Computed values

amorphous hafnium-oxygen (33.3 at.% Hf and 66.7 at.% O), Cr on the Hf site (Cr<sub>Hf</sub>), averaged over sites; HSE06 (remark: this method failed its lab check; a learned potential made the glass); (−/2−) defect level above the top of the valence band: 3.85 eV; (−/2−) defect level below the bottom of the conduction band: 1.77 eV; (+/−) defect level above the top of the valence band: 1.70 eV; (+/−) defect level below the bottom of the conduction band: 3.92 eV
BaY4Si5O17 [P21/m], interstitial H; HSE06; (+/−) defect level above the top of the valence band: 4.41 eV; (+/−) defect level below the bottom of the conduction band: 2.23 eV
ordered ZnGeAs<sub>1.5</sub>P<sub>0.5</sub> [No. 5], Al on the Zn site (Al<sub>Zn</sub>); HSE06 (remark: further charges may be stable); (+/0) defect level above the top of the valence band: 1.35 eV; (+/0) defect level below the bottom of the conduction band: 0.00 eV
half-Heusler ScPdSb, Ge on the Sb site (Ge<sub>Sb</sub>); r2SCAN with HSE06 band edges; (0/−) defect level above the top of the valence band: 0.02 eV; (0/−) defect level below the bottom of the conduction band: 0.45 eV
scandium oxychloride [No. 59], native Sc interstitial (Sc<sub>i</sub>); HSE06 (remark: further charges may be stable); (3+/2+) defect level above the top of the valence band: 3.12 eV; (3+/2+) defect level below the bottom of the conduction band: 2.88 eV; (2+/+) defect level above the top of the valence band: 4.56 eV; (2+/+) defect level below the bottom of the conduction band: 1.44 eV; (+/0) defect level above the top of the valence band: 5.39 eV; (+/0) defect level below the bottom of the conduction band: 0.61 eV
orthorhombic perovskite strontium stannate [No. 62], H interstitial defect (H<sub>i</sub>); r2SCAN with HSE06 band edges; (+/0) defect level above the top of the valence band: 3.51 eV; (+/0) defect level below the bottom of the conduction band: 0.02 eV
delafossite AgScO<sub>2</sub>, Zr on the Sc site (Zr<sub>Sc</sub>); r2SCAN with HSE06 band edges (remark: further charges may be stable); (+/−) defect level above the top of the valence band: 3.19 eV; (+/−) defect level below the bottom of the conduction band: 0.33 eV
lanthanum tungsten oxide La<sub>2</sub>W<sub>2</sub>O<sub>9</sub> [No. 2], La on the W site (La<sub>W</sub>), 2i site at (0.34, 0.35, 0.8); HSE06; (3+/2+) defect level above the top of the valence band: 0.73 eV; (3+/2+) defect level below the bottom of the conduction band: 3.76 eV; (2+/+) defect level above the top of the valence band: 1.14 eV; (2+/+) defect level below the bottom of the conduction band: 3.34 eV
Cd<sub>3</sub>O<sub>2</sub>S [No. 9], H interstitial defect (H<sub>i</sub>); r2SCAN with HSE06 band edges; (+/0) defect level above the top of the valence band: 1.13 eV; (+/0) defect level below the bottom of the conduction band: 0.01 eV
wurtzite beryllium selenide [No. 186], H interstitial defect (H<sub>i</sub>); HSE06; (+/−) defect level above the top of the valence band: 1.47 eV; (+/−) defect level below the bottom of the conduction band: 2.65 eV
arsenopyrite (iron arsenic sulfide), Cl on the S site (Cl<sub>S</sub>); r2SCAN with HSE06 band edges; (+/0) defect level above the top of the valence band: 0.68 eV; (+/0) defect level below the bottom of the conduction band: 0.60 eV
AgInSeS [Cc], Ag vacancy; DD-RSH-CAM; (0/−) defect level above the top of the valence band: 0.05 eV; (0/−) defect level below the bottom of the conduction band: 1.58 eV
orthorhombic lanthanum indate, Sn on the In site (Sn<sub>In</sub>); HSE06 (remark: further charges may be stable); (+/0) defect level above the top of the valence band: 4.29 eV; (+/0) defect level below the bottom of the conduction band: 0.01 eV
Cd4Te3Se [Pmm2], Te vacancy, site 1c at 0.5 0 0.26; r2SCAN+rVV10 with HSE06 band edges (remark: further charges may be stable); (2+/0) defect level above the top of the valence band: 0.76 eV; (2+/0) defect level below the bottom of the conduction band: 0.63 eV
ordered inverse spinel magnesium gallate [No. 91], Al on the Mg site (Al<sub>Mg</sub>); r2SCAN with HSE06 band edges (remark: further charges may be stable); (+/0) defect level above the top of the valence band: 4.71 eV; (+/0) defect level below the bottom of the conduction band: 0.04 eV
AlVO4 [C2/m], O vacancy, site 4i at 0.14 0 0.01; DD-RSH-CAM (remark: further charges may be stable); (2+/+) defect level above the top of the valence band: 2.17 eV; (2+/+) defect level below the bottom of the conduction band: 2.90 eV
CaF2 [Fm-3m], Y on Ca's site next to interstitial F; r²SCAN; (+/0) defect level above the top of the valence band: 0.40 eV
silver zinc gallium telluride AgZnGaTe<sub>3</sub> [No. 8], Al on the Zn site (Al<sub>Zn</sub>); DD-RSH-CAM; (+/0) defect level above the top of the valence band: 1.23 eV; (+/0) defect level below the bottom of the conduction band: 0.01 eV
barium palladium sulfide BaPd<sub>2</sub>S<sub>4</sub> [No. 11], Br on the S site (Br<sub>S</sub>), atomic position 2e: 0.8, 0.25, 0.51; DD-RSH-CAM; (+/0) defect level above the top of the valence band: 0.76 eV; (+/0) defect level below the bottom of the conduction band: 1.29 eV; (0/−) defect level above the top of the valence band: 1.45 eV; (0/−) defect level below the bottom of the conduction band: 0.60 eV
amorphous tantalum-oxygen (28.6 at.% Ta and 71.4 at.% O), Si on the Ta site (Si<sub>Ta</sub>), averaged over sites; r²SCAN (remark: the same calculation in HSE06 failed its lab check; a learned potential made the glass); (0/−) defect level above the top of the valence band: 0.52 eV; (−/2−) defect level above the top of the valence band: 3.81 eV; (2−/3−) defect level above the top of the valence band: 4.00 eV; (−/3−) defect level above the top of the valence band: 3.91 eV
scheelite-type barium molybdate, vanadium on the Mo site; DD-RSH-CAM (remark: further charges may be stable); (2+/+) defect level above the top of the valence band: 2.19 eV; (2+/+) defect level below the bottom of the conduction band: 5.25 eV; (+/−) defect level above the top of the valence band: 3.10 eV; (+/−) defect level below the bottom of the conduction band: 4.35 eV
fergusonite LuNbO4 [C2/c], O vacancy, site 8f at 0.25 0.03 0.79; DD-RSH-CAM (remark: further charges may be stable); (2+/+) defect level above the top of the valence band: 3.98 eV; (2+/+) defect level below the bottom of the conduction band: 2.32 eV; (+/0) defect level above the top of the valence band: 4.62 eV; (+/0) defect level below the bottom of the conduction band: 1.68 eV; (0/−) defect level above the top of the valence band: 5.42 eV; (0/−) defect level below the bottom of the conduction band: 0.88 eV
Mg3ZnO4 [P4/mmm], interstitial Mg; HSE06 (remark: further charges may be stable); (2+/+) defect level above the top of the valence band: 3.75 eV; (2+/+) defect level below the bottom of the conduction band: 0.77 eV
yttrium scandium oxide YSc<sub>3</sub>O<sub>6</sub> [No. 206], native Sc interstitial (Sc<sub>i</sub>); r2SCAN with HSE06 band edges (remark: further charges may be stable); (3+/2+) defect level above the top of the valence band: 4.08 eV; (3+/2+) defect level below the bottom of the conduction band: 1.33 eV; (2+/+) defect level above the top of the valence band: 4.28 eV; (2+/+) defect level below the bottom of the conduction band: 1.13 eV